LiFeO2 (Pna21) by r2SCAN+U, an upper bound → potential well depth ΔE of the polar state 25.6 meV per atom, polarisation switching energy barrier Eb 35.9 meV per atom
Lu2SbTe (R3m) by PET-MAD-S 1.6 (machine-learned potential) → minimum optical phonon frequency ω_min at the Γ point (imaginary modes negative) 90.96 cm⁻¹
Sr2CuB2O6 (C2/m), absolute temperature 300 K by r²SCAN → lattice component of thermal conductivity (κl) 3.4 W m⁻¹ K⁻¹, kL (no isotope scattering) 3.5 W m⁻¹ K⁻¹, lattice contribution to the thermal conductivity with 100 nm grains 2.8 W m⁻¹ K⁻¹, thermal diffusivity of the lattice 1.4 mm²/s, CV/V 2.39 MJ/(m³ K), mode-heat-capacity-weighted average anharmonic linewidth as a percentage of frequency 3.0
Ti4CN3 (P2/c) by r²SCAN → real part of the relative permittivity at 633 nm -3.9, dielectric loss factor ε″ at 633 nm wavelength 2.9
CaNiSi2 (P63/mmc) by mTASK → N(E) within ~0.2 eV of EF 0.256 states/eV per atom
AlCu2BiS4 (I-42m) by r²SCAN → V/N 21 Å³ per atom
Nb3Mn3ZnSi2 (P-62c), (10-12) surface by r²SCAN → E_vac − EF 3.6 eV
GaN (P42/mnm), (100) surface by r²SCAN → surface energy γ 1.3 J m-2